orthorhombic nickel germanide (001) deposited on cubic LuMg(100) | r2SCAN+rVV10 | work of separation: 4.00 J/m² | shortest distance across: 2.67 Å | contact potential: 1.30 eV
hexagonal hafnium(0001) deposited on hexagonal AuSn(10-10) | r2SCAN+rVV10 | work of separation: 2.98 J/m² | shortest distance across: 2.80 Å | contact potential: 0.154 eV
tungsten(110) in contact with scheelite-type lead tungstate (101) | r2SCAN+rVV10 (remark: this method failed a lab check: a work of adhesion's change between two substrates) | work of separation: 0.950 J/m² | work of adhesion (at most twice the metal's surface energy): 0.952 J/m² | contact angle: 139 degrees
cubic niobium(110) deposited on trigonal lanthanum oxysulfide (0001), coincidence cell 2 | r2SCAN+rVV10 (remark: this method failed a lab check: work of separation) | work of separation: 1.68 J/m²
rhombohedral GST124(0001) deposited on hexagonal sodium phosphide (0001) | r2SCAN+rVV10 | work of separation: 0.44 J/m² | shortest distance across: 3.17 Å | interface dipole: 1.57 eV
Fddd RuAl2(001) on Pnma GeSe(100) | r2SCAN+rVV10 | work of separation: 1.19 J/m² | shortest distance across: 2.40 Å | interface dipole: 0.48 eV
cubic rubidium auride oxide (110) deposited on cubic silicon(110), coincidence cell 3 | r2SCAN+rVV10 | work of separation: 0.486 J/m² | shortest distance across: 3.47 Å
orthorhombic zinc germanium nitride (100) deposited on monoclinic hafnium oxide (10-1) | r2SCAN+rVV10 | work of separation: 2.16 J/m² | shortest distance across: 1.77 Å | interface dipole: -0.07 eV
tungsten(110) [Im-3m] deposited on rhombohedral indium monoselenide (0001) | r2SCAN+rVV10 (remark: this method failed a lab check: work of separation) | work of separation: 1.57 J/m²
P-4m2 AlInAs2(001) [zincblende (100)] on P63/mmc MoTe2(0001) | r2SCAN+rVV10 | work of separation: 0.331 J/m² | shortest distance across: 3.18 Å | interface dipole: 0.355 eV
tungsten(110) in contact with zirconia(111) (baddeleyite type) | r2SCAN+rVV10 (remark: this method failed a lab check: a work of adhesion's change between two substrates) | work of separation: 1.80 J/m² | work of adhesion (at most twice the metal's surface energy): 1.80 J/m² | contact angle: 123 degrees
tetragonal TaMoN(001) deposited on tetragonal Ba₃In₂O₆(001) | r2SCAN+rVV10 (remark: this method failed a lab check: work of separation) | work of separation: 1.64 J/m²